DFT-r2SCAN gives Al4IrYGe2 [R-3m] an energy above the hull (EAH) of 0.0 meV/atom, a crystal binding energy relative to isolated atoms of 4.86 eV per atom, a DOS at EF of 0.24 per eV per atom, a bare Sommerfeld coefficient of 4.56 mJ/(mol K²), a ρ of 5.77 g/cm³ and a heat of formation with spin-orbit effects included of -0.687 eV per atom.
DFT-r2SCAN predicts that RhRuLaSi2 [I-4m2] has an energy above the hull (EAH) of 0.0 meV/atom, a crystal binding energy relative to isolated atoms of 6.06 eV per atom, a DOS at EF of 0.47 per eV per atom, a bare Sommerfeld coefficient of 5.50 mJ/(mol K²) and a ρ of 7.47 g/cm³.
PBEsol+DMFT gives CoN [F-43m] an electronic specific heat coefficient of 5.078 mJ/(mol K²).
PET-MAD, harmonic, at constant volume, on a structure that the potential relaxed and DFT didn't predicts that NbLaF7 [P2_1/c] has a MLIP harmonic CV(298 K) of 190.8 J/(mol K).
PBEsol+DMFT gives InZnCo2Ir2Hf2 [P-4m2] an electronic specific heat coefficient of 34.184 mJ/(mol K²).
r2SCAN+U predicts that GaCoLa2O6 [R-3] has a S_vib at 50 K of 13 J/(mol K), a S_vib at 100 K of 51 J/(mol K), a S_vib at 200 K of 135 J/(mol K), a S_vib at 298 K of 207 J/(mol K), a S_vib at 600 K of 360 J/(mol K) and a S_vib at 1000 K of 482 J/(mol K).
DFT-r2SCAN predicts that Co2Mg2Si [P4/mbm] has an energy above the hull (EAH) of 101 meV/atom, a crystal binding energy relative to isolated atoms of 3.62 eV per atom, a DOS at EF of 0.73 per eV per atom, a bare Sommerfeld coefficient of 8.60 mJ/(mol K²) and a ρ of 4.53 g/cm³.
DFT-r2SCAN gives G-La2Si2O7 [P2_1/c] a S_vib at 50 K of 18 J/(mol K), a S_vib at 100 K of 59 J/(mol K), a S_vib at 200 K of 143 J/(mol K), a S_vib at 298 K of 212 J/(mol K), a S_vib at 600 K of 366 J/(mol K) and a S_vib at 1000 K of 496 J/(mol K).
PBEsol+DMFT predicts that In2PdPtLa [P4/nmm] has an electronic specific heat coefficient of 6.835 mJ/(mol K²).
DFT-r2SCAN gives Cu2Pt3W [P4/mmm] an energy above the hull (EAH) of 29 meV/atom, a crystal binding energy relative to isolated atoms of 5.70 eV per atom, a DOS at EF of 0.59 per eV per atom, a bare Sommerfeld coefficient of 8.28 mJ/(mol K²), a ρ of 17.63 g/cm³ and a heat of formation with spin-orbit effects included of -0.213 eV per atom.
DFT-r2SCAN gives NiYSi [Pnma] a CV,m at 50 K of 16.8 J/(mol K), a CV,m at 100 K of 42.6 J/(mol K), a CV,m at 200 K of 63.3 J/(mol K), a CV,m at 298 K of 69.0 J/(mol K), a CV,m at 600 K of 73.2 J/(mol K) and a CV,m at 1000 K of 74.4 J/(mol K).
DFT-r2SCAN gives Ga4V2Hf [I4/mmm] a CV,m at 50 K of 39.9 J/(mol K), a CV,m at 100 K of 100.8 J/(mol K), a CV,m at 200 K of 149.1 J/(mol K), a CV,m at 298 K of 162.4 J/(mol K), a CV,m at 600 K of 171.5 J/(mol K) and a CV,m at 1000 K of 173.6 J/(mol K).
DFT-r2SCAN gives GdPdH4 [Cmcm] an energy above the hull (EAH) of 4 meV/atom, a crystal binding energy relative to isolated atoms of 3.41 eV per atom, a DOS at EF of 0.14 per eV per atom, a bare Sommerfeld coefficient of 1.92 mJ/(mol K²) and a ρ of 7.75 g/cm³.
DFT-r2SCAN gives Li2SO4·H2O [P21] a CV,m at 50 K of 26 J/(mol K), a CV,m at 100 K of 59 J/(mol K), a CV,m at 200 K of 111 J/(mol K), a CV,m at 298 K of 146 J/(mol K), a CV,m at 600 K of 198 J/(mol K) and a CV,m at 1000 K of 220 J/(mol K). In experiments on it, the heat capacity is 151 J/(mol K) for Li2SO4(H2O).
r2SCAN+rVV10 predicts that In2SrP2 [P6_3/mmc] has a CV,m at 50 K of 40.5 J/(mol K), a CV,m at 100 K of 77.5 J/(mol K), a CV,m at 200 K of 107.5 J/(mol K), a CV,m at 298 K of 116.0 J/(mol K), a CV,m at 600 K of 122.5 J/(mol K) and a CV,m at 1000 K of 124.0 J/(mol K).
PBEsol+DMFT predicts that Ta2NbC3 [Immm] has an electronic specific heat coefficient of 4.422 mJ/(mol K²).
DFT-r2SCAN gives ordered RhSn0.5Si0.5 [P2_1/c] an energy above the hull (EAH) of 0.0 meV/atom, a crystal binding energy relative to isolated atoms of 5.40 eV per atom, a DOS at EF of 0.40 per eV per atom, a bare Sommerfeld coefficient of 1.86 mJ/(mol K²), a ρ of 9.12 g/cm³ and a heat of formation with spin-orbit effects included of -0.696 eV per atom.
r2SCAN+rVV10 gives Ta0.88Si0.12O2.44 glass (remark: a learned potential made the glass) a vibrational entropy at 300 K of 2.39 k_B per atom and a zero-point energy (ZPE) of 74.9 meV/atom.
DFT-r2SCAN predicts that Mg2Pd3Zn4 [C2/m] has an energy above the hull (EAH) of 43 meV/atom, a crystal binding energy relative to isolated atoms of 2.88 eV per atom, a DOS at EF of 0.27 per eV per atom, a bare Sommerfeld coefficient of 5.76 mJ/(mol K²) and a ρ of 7.85 g/cm³.
r2SCAN, harmonic, at constant volume predicts that alpha-Al2O3 [R-3c] has a lattice specific heat at 298 K in the harmonic approximation (r2SCAN) of 78.5 J/(mol K). As measured, Al2O3 (R-3c) has a heat capacity of 79.5 J/(mol K) (298 K, alundum).
DFT-r2SCAN gives SnAlRh4Mg2 [P4/mmm] an energy above the hull (EAH) of 4 meV/atom, a crystal binding energy relative to isolated atoms of 4.80 eV per atom, a DOS at EF of 0.19 per eV per atom, a bare Sommerfeld coefficient of 3.60 mJ/(mol K²), a ρ of 8.59 g/cm³ and a heat of formation with spin-orbit effects included of -0.789 eV per atom.
a learned potential, harmonic, on a structure that the potential relaxed and DFT didn't gives V2CrAlO8 [P-1] an ω_upper/ω_lower of the lowest phonon gap (MLIP, 1 if none) of 1.01, a vibrational zero-point energy calculated with a machine learning force field of 82.5 meV/atom and a MLIP vibrational entropy S_vib at 298 K of 174 J/(mol K).
DFT-r2SCAN predicts that BiPt12Mg3 [P4/mmm] has an energy above the hull (EAH) of 24 meV/atom, a crystal binding energy relative to isolated atoms of 5.21 eV per atom, a DOS at EF of 0.74 per eV per atom, a bare Sommerfeld coefficient of 28.0 mJ/(mol K²), a ρ of 17.28 g/cm³ and a heat of formation with spin-orbit effects included of -0.437 eV per atom.
DFT-r2SCAN gives Au5Pt [C2/m] an energy above the hull (EAH) of 11 meV/atom, a crystal binding energy relative to isolated atoms of 3.79 eV per atom, a DOS at EF of 0.31 per eV per atom, a bare Sommerfeld coefficient of 4.38 mJ/(mol K²), a ρ of 19.09 g/cm³ and a heat of formation with spin-orbit effects included of 0.009 eV per atom.
DFT-r2SCAN gives AuPd3Cr [C2/c] an energy above the hull (EAH) of 15 meV/atom, a crystal binding energy relative to isolated atoms of 3.99 eV per atom, a DOS at EF of 0.91 per eV per atom, a bare Sommerfeld coefficient of 10.70 mJ/(mol K²), a ρ of 12.3 g/cm³ and a heat of formation with spin-orbit effects included of -0.153 eV per atom.
PBEsol+DMFT gives ZnNiAs [Pmn2_1] an electronic specific heat coefficient of 4.002 mJ/(mol K²).
DFT-r2SCAN predicts that IrV11 [Immm] has an energy above the hull (EAH) of 0.0 meV/atom, a crystal binding energy relative to isolated atoms of 5.09 eV per atom, a DOS at EF of 1.16 per eV per atom, a bare Sommerfeld coefficient of 32.6 mJ/(mol K²), a ρ of 7.88 g/cm³ and a heat of formation with spin-orbit effects included of -0.212 eV per atom.
PBEsol+DMFT gives a sheet of NbSnS2Se2 [C2/m] (1 layer) an electronic specific heat coefficient of 8.838 mJ/(mol K²).
r2SCAN, harmonic, at constant volume predicts that Ga2Tc4Nb3 [I4/mmm] has a lattice specific heat at 298 K in the harmonic approximation (r2SCAN) of 208.8 J/(mol K).
DFT-r2SCAN gives In2Pt3Mg2 [R-3m] an energy above the hull (EAH) of 72 meV/atom, a crystal binding energy relative to isolated atoms of 4.32 eV per atom, a DOS at EF of 0.23 per eV per atom, a bare Sommerfeld coefficient of 3.85 mJ/(mol K²), a ρ of 11.11 g/cm³ and a heat of formation with spin-orbit effects included of -0.675 eV per atom.
PBEsol+DMFT predicts that In2Ni4Rh2BC [I4/mmm] has an electronic specific heat coefficient of 20.23 mJ/(mol K²).
PBEsol+DMFT predicts that Sc3Ru2Co [Cmmm] has an electronic specific heat coefficient of 10.272 mJ/(mol K²).